First-principles data

compound & symmetry & theory & volume [Å³/atom] \\
\hline
LiMgCd3InO6 & C2/c & DFT (r2SCAN) & 12 \\